First-principles data

Fe3(PO4)(OH)6·3H2O [C2/m, #12] by r2SCAN+U+rVV10, by a search for non-collinear orders -> total magnetic moment allowing for noncollinear order 0.00 μB per formula unit
Cu3TlO4 [Fm-3m, #225] by r2SCAN+U, by a search for non-collinear orders -> total magnetic moment allowing for noncollinear order 0.00 μB per formula unit
Fe2TiO5 [Pm] by r2SCAN+U, by a search for non-collinear orders -> total magnetic moment allowing for noncollinear order 0.00 μB per formula unit